Crystal & Space group & System & Functional & ZPE (PBEsol) [meV atom⁻¹] & S_vib (298 K, PBEsol) [J/(mol K)] & Mean vibration frequency ⟨ω⟩ of phosphorus atoms with the PBEsol functional [cm-1] & P-sublattice mean force constant with the PBEsol functional [N/m] \\
\hline
ZnMg₁₃Ge₁₄Sb₂₇P & P1, triclinic & element: P & PBEsol, harmonic & 28.2 & 2190 & 261 & 139 \\